Simulation summary

## C₈H₆N₂O₂Te₄ (P1̄)
r²SCAN+D3(BJ) results
E_form: 0.0 eV atom⁻¹

## Ga₂Al₂PAs₃ (R3m)
r²SCAN+D3(BJ)+SOC results
remark: doubtful: it includes the strain energy of another functional's geometry
E_form: -0.5 eV atom⁻¹

## Ta6C3N (R3)
DFT (PBEsol) results
E_form: -0.8 eV atom⁻¹

## Ti₅HgB₈ (P6̄m2)
DFT (r2SCAN) results
E_form: -1.0 eV atom⁻¹

## MgSnBi₂ (Pmmn)
optB88-vdW results
remark: doubtful: it includes the strain energy of another functional's geometry
E_form: 0.0 eV atom⁻¹

## NbV₂O₆ (Pmn2₁)
DFT (r2SCAN) results
E_form: -2.8 eV atom⁻¹

## barium copper sulfur fluoride (BaCuSF) (P4/nmm)
DFT (r2SCAN) results
E_form: -2.3 eV atom⁻¹

## Cu₂ZnAl (Pmm2)
DFT (r2SCAN) results
E_form: -0.2 eV atom⁻¹

## perovskite YGaO₃
DFT (r2SCAN) results
E_form: -3.0 eV atom⁻¹

## CsRbCaFeH₆ (P3m1)
PET-OMat-S (machine-learned potential) results
E_form: -0.3 eV atom⁻¹

## Cu₅O₄ (Pmmm)
r²SCAN+U results
E_form: -0.7 eV atom⁻¹

## GaRhTaO6 (P42nm)
DFT (r2SCAN) results
E_form: -2.0 eV atom⁻¹

## Ag₂SiSTe₂ (Cmc2₁)
hybrid DFT (HSE06) results
E_form: -0.2 eV atom⁻¹

## Ni3CoTe8 (P-3m1)
DFT (r2SCAN) results
E_form: -0.2 eV atom⁻¹

## Ti4GeSb2 (I4/mcm)
DFT (r2SCAN) results
E_form: -0.6 eV atom⁻¹

## V₄ReMo₃ (Fmmm)
hybrid DFT (HSE06) results
E_form: -0.2 eV atom⁻¹

## MgLaZn₂Cd (I4̄m2)
DFT (r2SCAN) results
E_form: -0.3 eV atom⁻¹

## Cu₅Cr₂O₂(PO₄)₄ (C2/m)
r²SCAN+U results
E_form: -1.9 eV atom⁻¹

## Ti₃ZnN (Pm3̄m)
DFT (r2SCAN) results
E_form: -1.0 eV atom⁻¹

## silver orthogermanate (Ag₄GeO₄) (P1̄)
DFT (r2SCAN) results
E_form: -0.7 eV atom⁻¹

## Ca₄Ag₃AuAs₄ (Imm2)
DFT (LDA) results
remark: doubtful: it includes the strain energy of another functional's geometry
E_form: -0.8 eV atom⁻¹

## Ca₄FeAl₅Si₆O₂₄(OH)₂ (Pm)
r²SCAN+U results
E_form: -3.1 eV atom⁻¹

## Mn₅Pd₆Al (Immm)
DFT (r2SCAN) results
E_form: -0.6 eV atom⁻¹

## TiRu₃Al₂ (Cmmm)
vdW-DF results
remark: doubtful: it includes the strain energy of another functional's geometry
E_form: -0.7 eV atom⁻¹